Q: What does r2SCAN meta-GGA give for Ca5Pd2Ag2 (Cmce)?
A: The σ_abs/V for a small spherical nanoparticle in water at λ = 400–700 nm is 36 μm²/μm³ and the σ_abs/V for a small spherical nanoparticle in water at λ = 700–1350 nm is 6.7 μm²/μm³.

Q: What does r2SCAN meta-GGA give for intermetallic PtAu5Zn6 (Immm)?
A: The elastic stiffness constant C44 is 55.4 GPa, the elastic stiffness constant C55 is 1.5 GPa and the elastic stiffness constant C66 is 53.5 GPa.